* Zr2Pd/diamond(100) stack: r2SCAN with HSE06 band edges (remark: this method failed its lab check) Ec − EF at the interface 3.68 eV, EF − Ev at the interface 1.62 eV
* rhenium/In2AsP(110) stack: r2SCAN with HSE06 band edges (remark: this method failed a lab check: a barrier's change between two contacts on one III–V crystal; this method failed a lab check: a barrier's change between two nitrides or other such compounds on Si or Ge) Ec − EF at the interface -0.17 eV, EF − Ev at the interface 0.92 eV
* P63/mmc C(0001) on Fm-3m LaP(100): r2SCAN+rVV10 with HSE06 band edges (remark: this method failed a lab check: a barrier's change between two metals on one substrate) Ec − EF at the interface 0.00 eV, EF − Ev at the interface 0.07 eV
* TiRh3/O-terminated diamond(100) stack: r2SCAN with HSE06 band edges (remark: this method failed its lab check) Ec − EF at the interface 3.07 eV, EF − Ev at the interface 2.22 eV
* bismuth(0001)/zinc fluoride (110) interface: r2SCAN+rVV10 with HSE06 band edges Ec − EF at the interface 0.76 eV
* scandium monosilicide/aluminum arsenide (001) stack: r2SCAN with HSE06 band edges (remark: this method failed a lab check: a barrier's change between two contacts on one III–V crystal; this method failed a lab check: a barrier's change between two nitrides or other such compounds on Si or Ge) Ec − EF at the interface 0.68 eV, EF − Ev at the interface 1.31 eV
* P-3m1 TiTe2(0001) on P-4m2 AlGaAs2(112) [zincblende (110)]: r2SCAN+rVV10 with HSE06 band edges (remark: this method failed a lab check: a barrier's change between two metals on one substrate) Ec − EF at the interface 1.19 eV, EF − Ev at the interface 0.564 eV
* N in place of Si at the interface of C54-TiSi2(111) on Si(001), 1.12×10¹⁴ per cm²: HSE06 (remark: another sort of site lies lower; an idealized interface; the same calculation in r2SCAN failed its lab check) Schottky barrier height for electrons, φBn 0.59 eV, valence-band Schottky barrier 0.56 eV
* In(101) on Al2O3(11−20) (corundum structure): r2SCAN+rVV10 with HSE06 band edges Ec − EF at the interface 2.93 eV
* Pmmn Cu3Sn(100) on R-3c TeO3(0001), fit 2: r2SCAN+rVV10 with HSE06 band edges (remark: this method failed a lab check: a barrier's change between two metals on one substrate) Ec − EF at the interface -0.215 eV, EF − Ev at the interface 3.36 eV
* rhodium(111)/lanthanum phosphate (010) interface: r2SCAN+rVV10 with HSE06 band edges Ec − EF at the interface 3.98 eV
* hafnium/Ga2AsSb(110) stack: r2SCAN with HSE06 band edges (remark: this method failed a lab check: a barrier's change between two contacts on one III–V crystal; this method failed a lab check: a barrier's change between two nitrides or other such compounds on Si or Ge) Ec − EF at the interface 0.05 eV, EF − Ev at the interface 0.36 eV